First-principles data

Q: What does r2SCAN+rVV10 give for Sr2GaSbSe5 (Cmc2_1, no. 36) (remark: without LO-TO splitting)?
A: The top optical phonon is 281 cm⁻¹.

Task: estimate the r2SCAN+U result for Sr2MnTiO5 (Ima2) (remark: without LO-TO splitting).
Answer: top optical phonon 777 cm⁻¹

Task: estimate the PET-MAD-S 1.6 (machine-learned potential) result for CdSnPAs (I2_12_12_1, no. 24) (remark: without LO-TO splitting).
Answer: top optical phonon 316 cm⁻¹

Task: estimate the PET-OMat-S (machine-learned potential) result for LaCuBi2 (P4/nmm) (remark: without LO-TO splitting).
Answer: top optical phonon 133 cm⁻¹

Task: estimate the r2SCAN+U result for CoAs2O4 (P4_2/m, no. 84) (remark: without LO-TO splitting).
Answer: top optical phonon 816 cm⁻¹

Task: estimate the DFT (LDA) result for MgPd2Al (Fm-3m, no. 225) (remark: without LO-TO splitting).
Answer: top optical phonon 314 cm⁻¹

Q: What does DFT-r2SCAN give for HfZr3O8 (I-42m, no. 121) (remark: without LO-TO splitting)?
A: The top optical phonon is 708 cm⁻¹.

Q: What does DFT-r2SCAN give for SrMg2WN4 (Pmn21) (remark: without LO-TO splitting)?
A: The top optical phonon is 928 cm⁻¹.

Q: What does DFT-r2SCAN give for CaSc2TiO6 (R3) (remark: without LO-TO splitting)?
A: The top optical phonon is 681 cm⁻¹.

Task: estimate the DFT-r2SCAN result for AgBiW2O8 (I-4, no. 82) (remark: without LO-TO splitting).
Answer: top optical phonon 906 cm⁻¹

Task: estimate the DFT-r2SCAN result for SrGa3(BO3)4 (R32, no. 155) (remark: without LO-TO splitting).
Answer: top optical phonon 1299 cm⁻¹

Task: estimate the DFT-HSE06 result for NbS (P-6m2, no. 187) (remark: without LO-TO splitting).
Answer: top optical phonon 382 cm⁻¹

Q: What does DFT-r2SCAN give for Ti2W3 (R-3m) (+3% biaxial strain in the (0001) plane, other dimensions held) (remark: without LO-TO splitting)?
A: The top optical phonon is 255 cm⁻¹.

Task: estimate the r2SCAN+U result for Mo2O3 (R-3c, no. 167) (remark: without LO-TO splitting).
Answer: top optical phonon 650 cm⁻¹

Task: estimate the DFT-PBEsol result for RuRhGa2 (P4/mmm) (remark: without LO-TO splitting).
Answer: top optical phonon 261 cm⁻¹

Task: estimate the PET-OMAD-S (machine-learned potential) result for MgCdZnS3 (Cm, no. 8) (remark: without LO-TO splitting).
Answer: top optical phonon 348 cm⁻¹

Q: What does PET-OMAD-S (machine-learned potential) give for InGaSb2 (P3m1, no. 156) (remark: without LO-TO splitting)?
A: The top optical phonon is 197 cm⁻¹.

Task: estimate the r2SCAN+rVV10 result for Bi2Sn5S8 (P-3m1, no. 164) (remark: has imaginary modes; without LO-TO splitting).
Answer: top optical phonon 257 cm⁻¹

Task: estimate the r2SCAN+U result for Ce3(BO3)2Cl3 (P6_3/m, no. 176) (remark: without LO-TO splitting).
Answer: top optical phonon 1325 cm⁻¹

Task: estimate the DFT-PBEsol result for MgPt2Al (I4/mmm, no. 139) (remark: without LO-TO splitting).
Answer: top optical phonon 351 cm⁻¹

Q: What does MACE-MPA-0 (machine-learned potential) give for Ta4WRu (P4/mmm, no. 123) (remark: without LO-TO splitting)?
A: The top optical phonon is 185 cm⁻¹.

Task: estimate the DFT-PBEsol result for In2AsSb (P3m1) (remark: without LO-TO splitting).
Answer: top optical phonon 203 cm⁻¹

Q: What does r2SCAN+D3(BJ) give for 1T-HfSe2 (P-3m1, no. 164) (uniaxial strain ε = -1.6% along [1-100]) (remark: without LO-TO splitting)?
A: The top optical phonon is 225 cm⁻¹.

Task: estimate the MACE-MPA-0 (machine-learned potential) result for Ag2LaYSe4 (P2/m) (remark: without LO-TO splitting).
Answer: top optical phonon 174 cm⁻¹

Q: What does DFT-r2SCAN give for CsErP2O7 (P2_1/c, no. 14) (remark: without LO-TO splitting)?
A: The top optical phonon is 1217 cm⁻¹.

Q: What does r2SCAN+rVV10 give for Sb2TeS2 (R3m) (remark: without LO-TO splitting)?
A: The top optical phonon is 251 cm⁻¹.

Task: estimate the DFT-PBEsol result for AlP (P4_2/mnm, no. 136) (+3% (100) biaxial strain, out-of-plane dimension fixed) (remark: without LO-TO splitting).
Answer: top optical phonon 421 cm⁻¹

Task: estimate the DFT-r2SCAN result for GaAl4Sb3As2 (R3m) (remark: without LO-TO splitting).
Answer: top optical phonon 367 cm⁻¹

Task: estimate the r2SCAN+rVV10 result for CaIn2Se4 (Cccm, no. 66) (remark: without LO-TO splitting).
Answer: top optical phonon 256 cm⁻¹

Task: estimate the DFT-r2SCAN result for Ruddlesden–Popper Sr3Ru2O7 (Ccce, no. 68) (remark: without LO-TO splitting).
Answer: top optical phonon 633 cm⁻¹

Q: What does HSE06+D3(BJ) give for CdSbO2F (P2_1/m, no. 11) (remark: without LO-TO splitting)?
A: The top optical phonon is 692 cm⁻¹.

Task: estimate the PET-OMAD-S (machine-learned potential) result for InAl4P3Sb2 (R3m, no. 160) (remark: without LO-TO splitting).
Answer: top optical phonon 422 cm⁻¹